First-principles data

LDA predicts that a substitutional Rh impurity at the Co site (RhCo) in CoSn$_2$ (I4/mcm) (1 out of 8) has a near-Fermi-level density of states (DOS, window half-width ≈ 0.4 eV) of 0.548 states/eV per atom. r2SCAN+rVV10 shifted to the HSE06 gap gives BaBr$_6$DyRb (P$\bar{3}$1c) a refractive index perpendicular to the c axis at 589 nm of 1.76 and a refractive index along the c axis at 589 nm of 1.73. r2SCAN gives Hf2CuAl (P4/mmm) an EFG V$_{zz}$ (Hf) of 6.13 ×10²¹ V/m², a η$_Q$(Hf) of 0.00, an unsigned quadrupole coupling constant (QCC) of Hf of 499 MHz, a highest-frequency Hf NQR line of 107 MHz, an EFG V$_{zz}$ (Cu) of -0.94 ×10²¹ V/m² and a η$_Q$(Cu) of 0.00. r2SCAN gives BaNb$_2$O$_6$ (Pmma) a Tr(ε$_∞$)/3 of 5.25. r2SCAN predicts that B$_2$NbRu$_5$Sc$_2$ (P4/mbm) has an imaginary part of the interband dielectric function at 3 eV of 27 and an imaginary part of the interband dielectric function at 5 eV of 13. r2SCAN predicts that AlInO$_6$Te (P$\bar{3}$1c) (evaluated at temperature T = 300 K) has a lattice thermal conductivity κ$_L$ of an individual 100 nm crystallite along the a axis of 9.1 W m⁻¹ K⁻¹, a phonon thermal conductivity in the b direction inside one 100 nm grain of 9.1 W m⁻¹ K⁻¹ and a grain-interior phonon thermal conductivity parallel to c at 100 nm grain size of 7.9 W m⁻¹ K⁻¹. r2SCAN+rVV10 predicts that KP$_2$S$_6$Sc (Fdd2) has a band-gap shift per unit pressure of 27.9 meV/GPa, a calculated derivative of the band gap with respect to ln V of -0.36 eV, a calculated change in the smallest direct energy gap per unit volumetric strain of -0.40 eV and an inverse volume compressibility of 12.9 GPa. r2SCAN predicts that La2Pd4PtSn3 (P-4m2) has a worst-axis ρ$_{0λ}$ of 49.4 ×10⁻¹⁶ Ω m².